Within rev-vdW-DF2, SnZr₂Se₃Te₃ (P3m1) is found to have an electronic density of states near the Fermi level (within about 0.2 eV) of 0.209 states/eV per atom.
yttrium borate (YBO₃) (Cmcm) (temperature: 600 K) was studied in r2SCAN, where its lattice contribution to the thermal conductivity parallel to a equals 3.4 W/m·K, its phonon thermal conductivity along b equals 3.7 W/m·K and its LTC along the c-axis equals 5.2 W/m·K.
ScRhPt₂ (P4/mmm) (under uniaxial strain of -1% in the [100] direction) was studied in HISS, where its computed band gap equals 0.0 eV.
Cl on O's site in KAu(IO3)4 (C2) (site 4c at 0.12 0.82 0.4, in equilibrium with the phases into which the crystal would decompose) was studied in r²SCAN with HSE06 band edges, where its formation energy at the VBM for charge state +1 equals -0.17 eV, its formation energy at the VBM for charge state 0 equals 2.45 eV and its formation energy at the VBM for charge state -1 equals 5.36 eV.
Within HSE06, the (01-11) surface of Pr2O2Se (P-3m1) (ending in O over Pr, from the bulk band edges) (remark: 4f levels left out) is found to have a surface ionization potential (IP) of 5.4 eV.
Ti₈CN₇ (Fm-3m) (spin-restricted) was studied in r2SCAN, where its ρ_calc equals 5.35 g/cc, its E_coh per atom equals 6.75 eV atom⁻¹ and its electronic density of states at the Fermi level N(EF) equals 0.381 per eV per atom.
Hf₂TiAu (P4/mmm) was studied in r2SCAN, where its resistivity–mean free path product along the worst axis equals 21.4 ×10⁻¹⁶ Ω m².
Within r2SCAN, ordered LiIn₀.₅Al₀.₅ (R-3m) is found to have a formation energy per atom of -0.3 eV atom⁻¹.
Mg3Au4Ge (R-3m) was studied in r2SCAN, where its imaginary dielectric function ε2 (interband only) at 0.5 eV equals 87, its imaginary dielectric function ε2 (interband only) at 0.75 eV equals 69, its imaginary dielectric function ε2 (interband only) at 1 eV equals 41, its imaginary dielectric function ε2 (interband only) at 1.25 eV equals 39, its imaginary dielectric function ε2 (interband only) at 1.5 eV equals 45 and its imaginary dielectric function ε2 (interband only) at 2 eV equals 29.
LaCoIr (C2/m) was studied in r2SCAN, where its formation energy per atom equals -0.4 eV atom⁻¹.
Within r²SCAN+U, MnFe₅(PO₄)₆ (P1) is found to have a Bader partial charge averaged over Mn sites of 1.97 e, a Bader partial charge averaged over Fe sites of 2.04 e, a Bader partial charge averaged over P sites of 3.90 e and a Bader partial charge averaged over O sites of -1.48 e.
HfPdSb (P-62m) was studied in r2SCAN, where its formation energy per atom equals -0.6 eV atom⁻¹.
Within r2SCAN, CeCo₂As₂ (I4/mmm) is found to have a formation energy per atom of -0.7 eV atom⁻¹.
Within r2SCAN, tin dissolved at low concentration in Cu₃AsS₄ (P-43m) (remark: it replaces As) is found to have a ΔH_sol at saturation of -0.29 eV and a change in volume on solute incorporation of 7.6 Å³ per solute atom.
AmS2Br2 (C2/m) was studied in r²SCAN+rVV10, where its ΔE_hull equals 84 meV per atom, its E_coh per atom equals 3.59 eV atom⁻¹, its ρ_calc equals 5.21 g/cc and its energy of formation including the spin-orbit interaction equals -1.266 eV atom⁻¹.
Within r2SCAN, Hf₂InB (R-3m) is found to have a formation energy per atom of -0.5 eV atom⁻¹.
Within r2SCAN, Rb₂LiMnBr₆ (P-3m1) is found to have a ⟨μ_spin(Mn)⟩ including induced moments of 3.99 μ_B.
Electrons in Ca3Si3O8(OH)2 (P-1) was studied in HSE06+SOC, where its Seebeck coefficient at 300 K and a carrier concentration of 1e+18 cm⁻³ equals -397 uV/K, its Seebeck coefficient at 300 K and a carrier concentration of 1e+19 cm⁻³ equals -207 uV/K and its Seebeck coefficient at 300 K and a carrier concentration of 1e+20 cm⁻³ equals -65 uV/K.
Ba₂GaIrO₆ (Fm-3m) was studied in HSE06, where its magnitude of the largest Ir magnetic moment within atomic spheres equals 0.88 μ_B and its magnitude of the largest O magnetic moment within atomic spheres equals 0.12 μ_B.
The (100) surface of Heusler Ni2ZrGa (Fm-3m) (ending in half a plane of Ni over ZrGa) was studied in r2SCAN, where its azimuthally averaged tensile surface stress equals 3.3 N/m.
BeAl2SiN4 (I-42m) was studied in the RPA on formation and cohesion (on r²SCAN's orbitals), where its RPA cohesive energy equals 5.58 eV atom⁻¹ and its random-phase-approximation (RPA) formation energy equals -1.43 eV atom⁻¹.
Cs₂GeI₂Br₂ (I4/mmm) was studied in r²SCAN+rVV10, where its effective hole mass parallel to the ab plane equals 0.082 mₑ.
Pt₅InGa (P4/mmm) was studied in PET-MAD-S 1.6 (machine-learned potential), where its Voigt–Reuss–Hill shear modulus equals 61.68 GPa, its VRH-averaged elastic modulus E equals 165.8 GPa, its single-crystal elastic constant C11 equals 245.0 GPa, its single-crystal elastic constant C12 equals 141.1 GPa, its single-crystal elastic constant C13 equals 150.1 GPa and its single-crystal elastic constant C33 equals 223.2 GPa.
Within r2SCAN, Cd₂HgSnS₄ (Pmm2) (with the lattice vectors of Cd₂HgZnS₄) is found to have a frequency of the lowest Γ-point optical mode (negative values denote imaginary frequencies) of -75.44 cm^-1.
Tm₁₀S₁₉ (P4₂/n) was studied in r2SCAN, where its bulk modulus equals 95 GPa.
Within HSE06, ordered Ba₀.₅Sr₀.₅ZrO₃ (Imm2) (with the lattice vectors of BaSrPb₂O₆) is found to have a mean nearest-neighbor separation of 2.243 Å and a Zr-site bond length averaged over the 6 nearest neighbours of 2.129 Å.
Cd3(TeO3)2Cl2 (C2/m) was studied in r²SCAN+D4 (remark: without LO-TO splitting), where its top zone-centre optical mode equals 803 cm^-1.
Within PBEsol, a neutral vanadium vacancy (next to 6 Ga and 6 V) in V₅Ga₃ (I-4m2) (V-rich environment, 32 atoms per supercell) is found to have an E_f of 1.7 eV.
Cs₃WF₈ (I-42m) was studied in r²SCAN+U shifted to the HSE06 gap, where its ordinary refractive index at 589 nm equals 1.60 and its n (E ∥ c, λ = 589 nm) equals 1.62.
A Mg-on-Y substitution in double perovskite Sr₂YSbO₆ was studied in r²SCAN with HSE06 band edges, where its ZPL energy for electron capture by the 0 charge state equals 4.64 eV, its lattice relaxation energy for electron capture by the 0 charge state equals 1.20 eV, its mean energy of the phonons coupled to electron capture by a center of charge 0 equals 54 meV, its lower limit of the Huang-Rhys parameter for electron capture at q = 0 equals 22.3, its classical electron capture barrier for charge state 0 equals 2.47 eV and its luminescence band maximum for radiative capture of an electron by the defect with charge 0 equals 3.44 eV.
Within r²SCAN+rVV10 shifted to the HSE06 gap, Ca₄Sb₃ (Pbam) is found to have a long-wavelength refractive index of 3.24, an optical dielectric constant of 10.5, a real refractive index (589 nm) of 4.31, a Δn (long-wavelength limit) of 0.159, a refractive-index anisotropy at 589 nm of 0.307 and a direct absorption onset at α = 1 μm⁻¹ of 1.44 eV.
Gd2PbAt2 (P-3m1) was studied in HSE06, where its computed Eg^dir equals 0.83 eV.